First-principles data

formula & symmetry & theory & remark & total magnetic moment [μB per formula unit] \\
\hline
FeIrNiGa & F-43m & TM & - & 3.67 \\
epsilon1-copper germanide & - & DFT (PBEsol) & - & 0.00 \\
Cu2W4O13 & Cc & r2SCAN meta-GGA & - & 0.00 \\
Gd2PuO6 & Immm & r2SCAN meta-GGA & - & 16.00 \\
TlSi6 & P-3m1 & r2SCAN+rVV10 & - & 0.00 \\
fresnoite-type Ba2VSi2O8 & - & PBE+U & other calculations of this phase find no net moment & 1.00 \\
Li2HgCrF7 & Ima2 & PBE+U & another spin order may be lower & 3.00 \\
Pd6MnNiS8 & P2/m & DFT (PBEsol) & another spin order may be lower & 3.59 \\
RbNbMoO6 & Cc & r2SCAN meta-GGA & - & 0.00 \\
Mn4Mo3O13 & P-43m & r2SCAN+U & - & 0.00 \\
CoMn2NbO6 & P1 & HSE06 hybrid DFT & another spin order may be lower & 2.0 \\
CrPd3Cu2 & Cmmm & r2SCAN meta-GGA & - & 0.00 \\
Ni3ZnB2 & C2/m & r2SCAN meta-GGA & - & 0.00 \\
chalcopyrite silver indium selenide & I-42d & HSE06+D3 & - & 0.00 \\
MgIn2Po4 & R-3m & r2SCAN+rVV10 & - & 0.00 \\
HfZrSi2Se2 & P4/nmm & r2SCAN meta-GGA & - & 0.00 \\
Ni11Ir24In & Pmmm & r2SCAN meta-GGA & the magnetic order is undecided & 1.51 \\
Na4Te2(CO3) & P-6m2 & r2SCAN meta-GGA & - & 0.00 \\
Co2AgCu2In & P-6m2 & AM05 & another spin order may be lower & 3.09 \\
Mg10GdY & C2/m & DFT (PBEsol) & another spin order may be lower & 7.44 \\
La4SnSe3 & Pm-3m & r2SCAN+rVV10 & - & 0.00 \\
EuZnSi & P63/mmc & DFT (PBEsol) & - & 7.00 \\
BaPd2As2 & P4/mmm & r2SCAN meta-GGA & - & 0.00 \\
Ba24MnZr5O36 & P-3 & r2SCAN meta-GGA & the magnetic order is undecided & 3.00 \\
CrMnBi2 & P-3m1 & r2SCAN+rVV10 & another spin order may be lower & 7.23 \\
Ba4La2Cu6O13 & Fmmm & r2SCAN meta-GGA & - & 0.00 \\
BaPt2O6 & P-31m & r2SCAN meta-GGA & - & 0.00 \\
Zr2AgSi & I4/mcm & r2SCAN meta-GGA & the magnetic order is undecided & 0.47 \\
Cu3AlTe3 & Pnma & r2SCAN meta-GGA & - & 0.00 \\
GeSiSe3 & C2/m & optB86b-vdW & - & 0.00 \\
Sc5HfMn4 & P4/mmm & optB86b-vdW+SOC & another spin order may be lower & 11.39 \\
Hg9Sc2Ge4F24 & P-1 & r2SCAN+D4 & - & 0.00 \\